Fe3CoSi4 (R3) was studied in DFT (PBEsol), where its cell volume V (hexagonal axes) equals 256.4 Å³ and its number of atoms in the cell equals 24. Cu2CdSiS4 (Pmn21) was studied in DFT (PBEsol), where its cell volume V (16 atoms) equals 298.4 Å³ and its volume per atom equals 18.65 Å³. Within DFT (PBEsol), BaLaZn2Si2 (C2/m) is found to have a cell volume V (Z = 2) of 284.6 Å³. Pd4H3 (R-3m) was studied in r2SCAN meta-GGA, where its cell volume V (hexagonal axes) equals 203.9 Å³, its number of formula units Z equals 3 and its volume per atom equals 9.710 Å³.